Computed values

crystal	symmetry	theory	result
YGaO3	C2/c	r²SCAN	cell volume (40 atoms) 532.8 Å³
NiIn2	Fm-3m	LDA	cell volume (12 atoms) 220.0 Å³
Pd3Fe2Co	Cm	GGA-PBEsol	cell volume 156.1 Å³; number of formula units Z 2
hcp palladium	-	GFN1-xTB (tight binding)	cell volume 31.76 Å³; number of atoms in the cell 2
MgScGaO4	R3m	LDA	cell volume (hexagonal axes) 229.4 Å³; number of formula units Z 3; volume per atom 10.93 Å³
AgPbIrF6	P312	r²SCAN	cell volume (Z = 1) 146.0 Å³
Zn2BeS3	Cmc2_1	r²SCAN	cell volume (Z = 4) 427.4 Å³
Sr2ScSbO6	C2/m	r²SCAN	cell volume 260.6 Å³; number of atoms in the cell 20
RbLi2Br3	Immm	HSE06	cell volume (Z = 2) 335.2 Å³
BeCdSn2P4	I-4	r2SCANh	cell volume 358.4 Å³; number of atoms in the cell 16; volume per atom 22.40 Å³
K2Au	I4/mcm	r²SCAN	cell volume (Z = 4) 485.4 Å³
Y2Co2RhGe	C2/m	HSE06	cell volume 194.0 Å³; number of formula units Z 2; volume per atom 16.16 Å³
CaAgAs	P-62m	RPBE	cell volume (9 atoms) 206.3 Å³
L11 PtCu	R-3m	GGA-PBE	cell volume (hexagonal axes) 83.86 Å³; number of formula units Z 3
FrNa2AsS4	I-42m	PET-MAD-S 1.6 (machine-learned potential)	cell volume 472.2 Å³; number of atoms in the cell 16
K2Cu2ThS4	C2/m	r²SCAN	cell volume 416.9 Å³; number of atoms in the cell 18; volume per atom 23.16 Å³
calcium fluoride	P4_2/mnm	r²SCAN	cell volume 95.04 Å³; number of atoms in the cell 6
ZrCoPd2	Fm-3m	r²SCAN	cell volume (Z = 4) 256.0 Å³
Mg2Hg2SSe3	P3m1	r²SCAN	cell volume 216.1 Å³; number of formula units Z 1; volume per atom 27.01 Å³
Ga2AsSb	P3m1	GGA-PBEsol	cell volume 409.1 Å³; number of formula units Z 4
CaAgTe2	P63/mmc	r²SCAN	cell volume (Z = 2) 239.8 Å³
Ga5NAs4	I-4	r²SCAN	cell volume (Z = 2) 397.3 Å³; volume per atom 19.86 Å³
Fr2KBiF6	Fm-3m	r²SCAN	cell volume 898.8 Å³; number of atoms in the cell 40
V5Si3N	P6_3/mcm	r²SCAN	cell volume (Z = 2) 212.2 Å³
Ag2GaInTe4	I-4	LDA	cell volume 482.1 Å³; number of formula units Z 2
Sr4CaCdP2Bi2	P4/mmm	r²SCAN	cell volume (10 atoms) 345.7 Å³
YSc2As3	I4/mmm	SevenNet-l3i5 (machine-learned potential)	cell volume (12 atoms) 266.1 Å³; volume per atom 22.17 Å³
Cr5B2	Cmmm	r²SCAN	cell volume 714.0 Å³; number of formula units Z 10; volume per atom 10.20 Å³
SmZn2	Fd-3m	r²SCAN	cell volume (24 atoms) 465.1 Å³
1T-niobium diselenide	-	r2SCAN+rVV10	cell volume 66.26 Å³; number of formula units Z 1
La2O2ClI	P4mm	GGA-PBEsol	cell volume 132.6 Å³; number of atoms in the cell 6; volume per atom 22.11 Å³
cesium lead fluoride	R3c	LDA	cell volume (hexagonal axes, 30 atoms) 608.1 Å³